Simulation summary

Calculations on a statistically disordered mixed crystal of BaSrZnWO6 [Fm-3m] with r2SCAN (remark: The cell didn't keep the structure that is given, since the atoms of one kind of site moved 0.11 Å together, so its values are those of a distorted form) yield an avg. interatomic distance for bonded Ba–O pairs of 2.86 Å and an avg. interatomic distance for bonded Sr–O pairs of 2.82 Å.